Computed values

## trigonal AlBaHPb (P3m1, no. 156)
r²SCAN shifted to the HSE06 gap+SOC results
static index of refraction (electronic only): 3.95
electronic contribution to the dielectric constant: 15.6
real part of the complex refractive index at 589 nm: 4.37
zero-frequency electronic birefringence Δn(0): 0.932
birefringence at 589 nm: 0.501
direct absorption onset at α = 1 μm⁻¹: 0.61 eV